Formula & Space group & Theory & Undoped conductivity σ along lattice vector a divided by scattering time τ at 900 K [×10¹⁸ per Ω m s] & Undoped electrical conductivity over relaxation time along the c axis at 900 K [×10¹⁸ per Ω m s] \\
\hline
AgCd$_{2}$GaSe$_{4}$ & I$\bar{4}$2m & HSE06 + spin-orbit coupling & 0.00094 & 0.00098 \\